Calculated properties

Sr2BN2(N3) (space group P-6m2) was studied in r2SCAN meta-GGA, where its unit cell volume equals 145.0 Å³, its number of formula units Z equals 1 and its volume per atom equals 18.13 Å³.

Within MACE-MPA-0 (machine-learned potential), Ti3Si (space group Pmmn) is found to have a unit cell volume (Z = 2) of 123.8 Å³ and a volume per atom of 15.48 Å³.

Within r2SCAN meta-GGA, Ga6S7 (space group P-3m1) is found to have a unit cell volume of 572.0 Å³ and a number of atoms in the cell of 26.

HgYO6I (space group P312) was studied in r²SCAN+D3(BJ), where its unit cell volume (9 atoms) equals 122.4 Å³ and its volume per atom equals 13.59 Å³.

RbTlCu2H4 (space group F-43m) was studied in r²SCAN-L, where its unit cell volume equals 454.7 Å³ and its number of atoms in the cell equals 32.

Co4Fe8SiGe3 (space group P-43m) was studied in r2SCAN meta-GGA, where its unit cell volume (16 atoms) equals 181.7 Å³.

lithium metathiogermanate (Li2GeS3) (space group Imm2) was studied in DFT-LDA, where its unit cell volume (12 atoms) equals 227.7 Å³.

ScCsO2 (space group P21/c) was studied in r2SCAN meta-GGA, where its unit cell volume (Z = 4) equals 346.7 Å³.

Within MACE-MPA-0 (machine-learned potential), ZnCd3SeTe3 (space group Cm) is found to have a unit cell volume (16 atoms) of 531.2 Å³.

BeSnPbSe3 (space group P21/m) was studied in PET-OMat-S (machine-learned potential), where its unit cell volume equals 338.1 Å³, its number of atoms in the cell equals 12 and its volume per atom equals 28.17 Å³.

AgPt2La3Mg3 (space group P-62m) was studied in DFT (PBEsol), where its unit cell volume (Z = 1) equals 210.3 Å³.

Within r²SCAN+rVV10, Bi5Se5S2 (space group C2/m) is found to have a unit cell volume (24 atoms) of 671.3 Å³.

Cd4Mg2S5Se (space group Pmm2) was studied in MACE-MPA-0 (machine-learned potential), where its unit cell volume equals 245.1 Å³ and its number of atoms in the cell equals 12.

lead metatantalate (PbTa2O6) (space group P-31m) was studied in MACE-MPA-0 (machine-learned potential), where its unit cell volume equals 134.9 Å³ and its number of formula units Z equals 1.

PtBa2Si (space group R3m) was studied in OFR2, where its unit cell volume (hexagonal axes) equals 430.9 Å³ and its number of atoms in the cell equals 12.

Ag4SeS3 (space group Pm) was studied in DFT (PBEsol), where its unit cell volume equals 153.5 Å³ and its number of formula units Z equals 1.

lithium carbonate (Li2CO3) (space group P63/mcm) was studied in AM05, where its unit cell volume (Z = 2) equals 98.59 Å³.

Within rev-vdW-DF2, NiRhMo6 (space group Pm-3) is found to have a unit cell volume of 118.5 Å³ and a number of atoms in the cell of 8.

Within r2SCAN meta-GGA, GaFe2Mn2N5 (space group C2) is found to have a unit cell volume (20 atoms) of 220.4 Å³.

Within r²SCAN+D3(BJ), Ta3ZrGe4Te4 (space group I4mm) is found to have a unit cell volume (24 atoms) of 530.9 Å³.

stannite copper zinc germanium sulfide (space group I-42m) was studied in SOGGA11, where its unit cell volume (Z = 2) equals 301.7 Å³.

AlGaScInO6 (space group R3) was studied in MACE-MPA-0 (machine-learned potential), where its unit cell volume (hexagonal axes) equals 326.5 Å³ and its number of formula units Z equals 3.

Within r2SCAN meta-GGA, double perovskite WNiCa2O6 is found to have a unit cell volume (20 atoms) of 228.2 Å³.

Within r²SCAN+rVV10, Cu3BaGeO (space group I4/mmm) is found to have a unit cell volume (24 atoms) of 384.7 Å³.

Within r2SCAN meta-GGA, NpBa3Li2O6 (space group C2/m) is found to have a unit cell volume (24 atoms) of 442.8 Å³.

KIr6GeAs3 (space group P-6m2) was studied in r2SCAN meta-GGA, where its unit cell volume (11 atoms) equals 174.9 Å³ and its volume per atom equals 15.90 Å³.

YZnCa2 (space group P4mm) was studied in r2SCAN meta-GGA, where its unit cell volume (Z = 1) equals 126.6 Å³.

Within PBEsol+D3, In6N2As3Sb (space group P3m1) is found to have a unit cell volume of 294.0 Å³, a number of atoms in the cell of 12 and a volume per atom of 24.50 Å³.

Within SevenNet-l3i5 (machine-learned potential), SnAg3Te4 (space group Pmn21) is found to have a unit cell volume (16 atoms) of 543.2 Å³.

Within r2SCAN meta-GGA, TaZnO3 (space group P-1) is found to have a unit cell volume of 136.9 Å³, a number of atoms in the cell of 10 and a volume per atom of 13.69 Å³.

Within optB86b-vdW, Al4Ga2PdLa (space group P4/mmm) is found to have a unit cell volume (8 atoms) of 150.8 Å³.

Within DFT (PBEsol), Sc4AgPb (space group P-6m2) is found to have a unit cell volume (Z = 1) of 131.1 Å³.